{"compound": "tetragonal CdMoTeO6", "space_group": "P-42_1m", "system": "H in an interstitial position", "method": "r2SCAN+rVV10 with HSE06 band edges", "zero-phonon line for hole capture in charge state 0 [eV]": 3.06, "lattice relaxation energy for hole capture by the 0 charge state [eV]": 1.16, "avg. phonon energy (h⁺ capture at q = 0) [meV]": 65, "lower bound on the electron–phonon coupling strength (Huang–Rhys S) for hole capture at defect charge 0": 17.8, "crossing-point barrier for nonradiative multiphonon hole capture by the center in charge state 0 [eV]": 0.78, "peak emission energy Eem for hole capture at charge 0 (if radiative) [eV]": 1.90}
{"compound": "double perovskite NaCa2IO6", "system": "O self-interstitial", "method": "r2SCAN with HSE06 band edges", "zero-phonon energy for electron capture at a centre of charge +1 [eV]": 3.49, "relaxation energy for electron capture in charge state +1 [eV]": 1.08, "mean phonon energy Eph for capture of an electron by the +1 charge state [meV]": 66, "lower bound on the electron–phonon coupling strength (Huang–Rhys S) for electron capture at defect charge +1": 16.3, "classical activation energy for non-radiative electron capture by a centre of charge +1 [eV]": 1.35, "vertical emission energy for radiative electron capture by the +1 state [eV]": 2.41}
{"compound": "monoclinic BiGaIr2S6", "space_group": "P2_1/m", "system": "Bi-on-Ir antisite, site 2e at 0.46 0.25 0.35", "method": "r2SCAN with HSE06 band edges", "remark": "further charges may be stable", "zero-phonon energy for electron capture at a centre of charge +1 [eV]": 1.01, "relaxation energy for electron capture in charge state +1 [eV]": 0.15, "mean phonon energy Eph for capture of an electron by the +1 charge state [meV]": 32, "lower bound on the electron–phonon coupling strength (Huang–Rhys S) for electron capture at defect charge +1": 4.6, "classical activation energy for non-radiative electron capture by a centre of charge +1 [eV]": 1.26, "vertical emission energy for radiative electron capture by the +1 state [eV]": 0.86}
{"compound": "triclinic Ti2O(PO4)2", "space_group": "P-1", "system": "substitutional N impurity at the O site, site 2i at 0.1 0.24 0.21", "method": "r2SCAN with HSE06 band edges", "zero-phonon energy for electron capture at a centre of charge 0 [eV]": 2.67, "relaxation energy for electron capture in charge state 0 [eV]": 1.25, "mean phonon energy Eph for capture of an electron by the 0 charge state [meV]": 85, "lower bound on the electron–phonon coupling strength (Huang–Rhys S) for electron capture at defect charge 0": 14.7, "classical activation energy for non-radiative electron capture by a centre of charge 0 [eV]": 0.40, "vertical emission energy for radiative electron capture by the 0 state [eV]": 1.42}
{"compound": "sapphire (Al2O3)", "system": "substitutional Rh impurity at the Al site", "method": "r2SCAN with HSE06 band edges", "remark": "further charges may be stable", "zero-phonon line for hole capture in charge state -1 [eV]": 5.58, "lattice relaxation energy for hole capture by the -1 charge state [eV]": 1.50, "avg. phonon energy (h⁺ capture at q = -1) [meV]": 77, "lower bound on the electron–phonon coupling strength (Huang–Rhys S) for hole capture at defect charge -1": 19.4, "crossing-point barrier for nonradiative multiphonon hole capture by the center in charge state -1 [eV]": 2.78, "peak emission energy Eem for hole capture at charge -1 (if radiative) [eV]": 4.08}
{"compound": "LaSb3O9", "space_group": "Cmcm", "system": "Mg on La's site", "method": "r2SCAN with HSE06 band edges", "remark": "further charges may be stable", "zero-phonon energy for electron capture at a centre of charge 0 [eV]": 2.54, "relaxation energy for electron capture in charge state 0 [eV]": 1.20, "mean phonon energy Eph for capture of an electron by the 0 charge state [meV]": 63, "lower bound on the electron–phonon coupling strength (Huang–Rhys S) for electron capture at defect charge 0": 19.1, "classical activation energy for non-radiative electron capture by a centre of charge 0 [eV]": 0.38, "vertical emission energy for radiative electron capture by the 0 state [eV]": 1.34}
{"compound": "ZnPtF6", "space_group": "R-3", "system": "Pt on Zn's site", "method": "r2SCAN with HSE06 band edges", "remark": "further charges may be stable", "zero-phonon energy for electron capture at a centre of charge +1 [eV]": 2.28, "relaxation energy for electron capture in charge state +1 [eV]": 0.63, "mean phonon energy Eph for capture of an electron by the +1 charge state [meV]": 51, "lower bound on the electron–phonon coupling strength (Huang–Rhys S) for electron capture at defect charge +1": 12.3, "classical activation energy for non-radiative electron capture by a centre of charge +1 [eV]": 1.08, "vertical emission energy for radiative electron capture by the +1 state [eV]": 1.65}
{"compound": "α-V2O5", "system": "substitutional Si impurity at the vanadium site", "method": "HSE", "remark": "further charges may be stable", "zero-phonon line for hole capture in charge state -1 [eV]": 2.16, "lattice relaxation energy for hole capture by the -1 charge state [eV]": 1.41, "avg. phonon energy (h⁺ capture at q = -1) [meV]": 65, "lower bound on the electron–phonon coupling strength (Huang–Rhys S) for hole capture at defect charge -1": 21.7, "crossing-point barrier for nonradiative multiphonon hole capture by the center in charge state -1 [eV]": 0.10}
{"compound": "BaGeSi3O9", "space_group": "P-6c2", "system": "Si on Ge's site", "method": "r2SCAN with HSE06 band edges", "zero-phonon energy for electron capture at a centre of charge +1 [eV]": 5.12, "relaxation energy for electron capture in charge state +1 [eV]": 1.29, "mean phonon energy Eph for capture of an electron by the +1 charge state [meV]": 87, "lower bound on the electron–phonon coupling strength (Huang–Rhys S) for electron capture at defect charge +1": 14.8, "classical activation energy for non-radiative electron capture by a centre of charge +1 [eV]": 2.86, "vertical emission energy for radiative electron capture by the +1 state [eV]": 3.84}
{"compound": "hexagonal Na6MgS4", "space_group": "P6_3mc", "system": "substitutional P impurity at the S site, site 2b at 1/3 2/3 0.06", "method": "r2SCAN with HSE06 band edges", "zero-phonon line for hole capture in charge state -1 [eV]": 1.88, "lattice relaxation energy for hole capture by the -1 charge state [eV]": 0.64, "avg. phonon energy (h⁺ capture at q = -1) [meV]": 32, "lower bound on the electron–phonon coupling strength (Huang–Rhys S) for hole capture at defect charge -1": 20.1, "crossing-point barrier for nonradiative multiphonon hole capture by the center in charge state -1 [eV]": 0.60, "peak emission energy Eem for hole capture at charge -1 (if radiative) [eV]": 1.24}
{"compound": "γ-Ca2SiO4", "space_group": "Pnma", "system": "interstitial O", "method": "r2SCAN with HSE06 band edges", "zero-phonon energy for electron capture at a centre of charge 0 [eV]": 3.33, "relaxation energy for electron capture in charge state 0 [eV]": 3.68}
{"compound": "Cd4ZnTe5", "space_group": "R3m", "system": "Zn vacancy", "method": "r2SCAN+rVV10 with HSE06 band edges", "zero-phonon energy for electron capture at a centre of charge -1 [eV]": 0.92, "relaxation energy for electron capture in charge state -1 [eV]": 0.35, "mean phonon energy Eph for capture of an electron by the -1 charge state [meV]": 13, "lower bound on the electron–phonon coupling strength (Huang–Rhys S) for electron capture at defect charge -1": 27.2, "classical activation energy for non-radiative electron capture by a centre of charge -1 [eV]": 0.22, "vertical emission energy for radiative electron capture by the -1 state [eV]": 0.56}
{"compound": "BiGaTeO6", "space_group": "P312", "system": "Cr on Ga's site", "method": "r2SCAN with HSE06 band edges", "remark": "further charges may be stable", "zero-phonon energy for electron capture at a centre of charge +1 [eV]": 2.61, "relaxation energy for electron capture in charge state +1 [eV]": 0.95, "mean phonon energy Eph for capture of an electron by the +1 charge state [meV]": 68, "lower bound on the electron–phonon coupling strength (Huang–Rhys S) for electron capture at defect charge +1": 14.0, "vertical emission energy for radiative electron capture by the +1 state [eV]": 1.66}
{"compound": "orthorhombic ZnWO3F2", "space_group": "Cmcm", "system": "substitutional Cl impurity at the O site, site 8f at 0 0.16 0.11", "method": "r2SCAN with HSE06 band edges", "zero-phonon line for hole capture in charge state 0 [eV]": 3.83, "lattice relaxation energy for hole capture by the 0 charge state [eV]": 1.03, "avg. phonon energy (h⁺ capture at q = 0) [meV]": 88, "crossing-point barrier for nonradiative multiphonon hole capture by the center in charge state 0 [eV]": 1.92, "peak emission energy Eem for hole capture at charge 0 (if radiative) [eV]": 2.81, "FWHM at 300 K of the luminescence from hole capture by a centre of charge 0 [eV]": 0.73}
{"compound": "tetragonal PtS", "space_group": "P4_2/m", "system": "Pt self-interstitial", "method": "r2SCAN with HSE06 band edges", "remark": "further charges may be stable", "zero-phonon energy for electron capture at a centre of charge +2 [eV]": 0.79, "relaxation energy for electron capture in charge state +2 [eV]": 0.11, "mean phonon energy Eph for capture of an electron by the +2 charge state [meV]": 21, "lower bound on the electron–phonon coupling strength (Huang–Rhys S) for electron capture at defect charge +2": 5.0, "classical activation energy for non-radiative electron capture by a centre of charge +2 [eV]": 1.08, "vertical emission energy for radiative electron capture by the +2 state [eV]": 0.68}
{"compound": "LaBiO4", "space_group": "C2/c", "system": "Fe on Bi's site", "method": "r2SCAN with HSE06 band edges", "remark": "further charges may be stable", "zero-phonon line for hole capture in charge state 0 [eV]": 1.43, "lattice relaxation energy for hole capture by the 0 charge state [eV]": 0.81, "avg. phonon energy (h⁺ capture at q = 0) [meV]": 19, "lower bound on the electron–phonon coupling strength (Huang–Rhys S) for hole capture at defect charge 0": 42.1, "crossing-point barrier for nonradiative multiphonon hole capture by the center in charge state 0 [eV]": 0.12, "peak emission energy Eem for hole capture at charge 0 (if radiative) [eV]": 0.62}
{"compound": "double perovskite Ba2ScSbO6", "system": "substitutional Si impurity at the Sb site", "method": "r2SCAN with HSE06 band edges", "remark": "further charges may be stable", "zero-phonon energy for electron capture at a centre of charge 0 [eV]": 4.00, "relaxation energy for electron capture in charge state 0 [eV]": 1.23, "mean phonon energy Eph for capture of an electron by the 0 charge state [meV]": 59, "lower bound on the electron–phonon coupling strength (Huang–Rhys S) for electron capture at defect charge 0": 21.0, "classical activation energy for non-radiative electron capture by a centre of charge 0 [eV]": 1.57, "vertical emission energy for radiative electron capture by the 0 state [eV]": 2.78}
{"compound": "baghdadite (Ca3ZrSi2O9)", "system": "substitutional Li impurity at the Ca site, site 4e at 0.36 0.08 0.39", "method": "r2SCAN with HSE06 band edges", "remark": "further charges may be stable", "zero-phonon energy for electron capture at a centre of charge 0 [eV]": 4.87, "relaxation energy for electron capture in charge state 0 [eV]": 1.28, "mean phonon energy Eph for capture of an electron by the 0 charge state [meV]": 73, "lower bound on the electron–phonon coupling strength (Huang–Rhys S) for electron capture at defect charge 0": 17.6, "classical activation energy for non-radiative electron capture by a centre of charge 0 [eV]": 2.53, "vertical emission energy for radiative electron capture by the 0 state [eV]": 3.59}
{"compound": "monoclinic ordered Ga0.75Al0.25N", "space_group": "Pm", "system": "N self-interstitial", "method": "r2SCAN with HSE06 band edges", "remark": "further charges may be stable", "zero-phonon line for hole capture in charge state 0 [eV]": 2.05, "lattice relaxation energy for hole capture by the 0 charge state [eV]": 1.38, "avg. phonon energy (h⁺ capture at q = 0) [meV]": 71, "lower bound on the electron–phonon coupling strength (Huang–Rhys S) for hole capture at defect charge 0": 19.5, "crossing-point barrier for nonradiative multiphonon hole capture by the center in charge state 0 [eV]": 0.08}
{"compound": "BaIn2Se4", "space_group": "Fddd", "system": "Se on In's site, site 32h at 0.09 0.3 0.25", "method": "r2SCAN+rVV10 with HSE06 band edges", "remark": "further charges may be stable", "zero-phonon energy for electron capture at a centre of charge 0 [eV]": 1.46, "relaxation energy for electron capture in charge state 0 [eV]": 0.88, "mean phonon energy Eph for capture of an electron by the 0 charge state [meV]": 16, "lower bound on the electron–phonon coupling strength (Huang–Rhys S) for electron capture at defect charge 0": 56.2, "classical activation energy for non-radiative electron capture by a centre of charge 0 [eV]": 0.10, "vertical emission energy for radiative electron capture by the 0 state [eV]": 0.58}
{"compound": "15R-SiC", "system": "Si vacancy defect, site 3a at 0 0 0.27", "method": "r2SCAN with HSE06 band edges", "zero-phonon energy for electron capture at a centre of charge +2 [eV]": 1.47, "relaxation energy for electron capture in charge state +2 [eV]": 0.35, "mean phonon energy Eph for capture of an electron by the +2 charge state [meV]": 92, "lower bound on the electron–phonon coupling strength (Huang–Rhys S) for electron capture at defect charge +2": 3.8, "classical activation energy for non-radiative electron capture by a centre of charge +2 [eV]": 0.88, "vertical emission energy for radiative electron capture by the +2 state [eV]": 1.11}
{"compound": "orthorhombic ordered Hg0.5Zn0.5Se", "space_group": "Pna2_1", "system": "substitutional Cr impurity at the Zn site", "method": "r2SCAN+rVV10 with HSE06 band edges", "zero-phonon line for hole capture in charge state 0 [eV]": 0.80, "lattice relaxation energy for hole capture by the 0 charge state [eV]": 0.23, "avg. phonon energy (h⁺ capture at q = 0) [meV]": 18, "lower bound on the electron–phonon coupling strength (Huang–Rhys S) for hole capture at defect charge 0": 12.6, "crossing-point barrier for nonradiative multiphonon hole capture by the center in charge state 0 [eV]": 0.35, "peak emission energy Eem for hole capture at charge 0 (if radiative) [eV]": 0.57}
{"compound": "tetragonal rutile SnO2", "system": "substitutional Zn impurity at the Sn site", "method": "HSE", "zero-phonon energy for electron capture at a centre of charge -1 [eV]": 1.72, "relaxation energy for electron capture in charge state -1 [eV]": 0.61, "mean phonon energy Eph for capture of an electron by the -1 charge state [meV]": 66, "lower bound on the electron–phonon coupling strength (Huang–Rhys S) for electron capture at defect charge -1": 9.3, "classical activation energy for non-radiative electron capture by a centre of charge -1 [eV]": 0.50, "vertical emission energy for radiative electron capture by the -1 state [eV]": 1.11}
{"compound": "La2Si2O7", "space_group": "P1", "system": "Zr on La's site, site 1a at 0.31 0.0 0.49", "method": "r2SCAN with HSE06 band edges", "remark": "further charges may be stable", "zero-phonon line for hole capture in charge state 0 [eV]": 4.96, "lattice relaxation energy for hole capture by the 0 charge state [eV]": 1.10, "avg. phonon energy (h⁺ capture at q = 0) [meV]": 69, "lower bound on the electron–phonon coupling strength (Huang–Rhys S) for hole capture at defect charge 0": 16.0, "crossing-point barrier for nonradiative multiphonon hole capture by the center in charge state 0 [eV]": 3.37, "peak emission energy Eem for hole capture at charge 0 (if radiative) [eV]": 3.86}